Task: estimate the GGA-PBEsol result for InN (F-43m).
Answer: cell volume V (Z = 4) 124.2 Å³

Task: estimate the GGA-PBEsol result for InGaY₄Sb₆ (Cm).
Answer: cell volume V (24 atoms) 805.4 Å³

Q: What does GGA-PBE give for SiGe (Imm2)?
A: The cell volume V (12 atoms) is 264.5 Å³.

Q: What does PET-OMat-S (machine-learned potential) give for BaNi₂Ge₂ (I4/mmm)?
A: The cell volume V is 205.5 Å³ and the number of atoms in the cell is 10.

Task: estimate the r²SCAN+rVV10 result for Mg₂ZnBeTe₄ (I-4).
Answer: cell volume V (Z = 2) 465.4 Å³ and volume per atom 29.09 Å³

Task: estimate the MACE-MPA-0 (machine-learned potential) result for Ta₃Pt₄Cu (Pmmm).
Answer: cell volume V 126.4 Å³ and number of formula units Z 1

Q: What does r²SCAN+rVV10 give for BeSnAsP (Cc)?
A: The cell volume V (Z = 4) is 333.6 Å³.

Task: estimate the r²SCAN+rVV10 result for Mg₂PtZn (Fm-3m).
Answer: cell volume V 254.6 Å³, number of formula units Z 4 and volume per atom 15.91 Å³